Computed values

Formula, Space group, Theory, Vibrational entropy (50 K) [J/(mol K)], Vibrational entropy (100 K) [J/(mol K)], Vibrational entropy (200 K) [J/(mol K)], Vibrational entropy (298 K) [J/(mol K)], Vibrational entropy (600 K) [J/(mol K)], Vibrational entropy (1000 K) [J/(mol K)]
MgZnNI, Pnma, r2SCAN, 18.4, 48.4, 92.8, 124.4, 187.6, 236.8
K2Co(H2P2O7)2·2H2O, "P-1, triclinic", r2SCAN+U, 50, 149, 332, 480, 837, 1159